DFT results

4Hb-TaSe2 (space group P63/mmc) by r²SCAN -> N(E) within ~0.4 eV of E<sub>F</sub> 0.537 states/eV per atom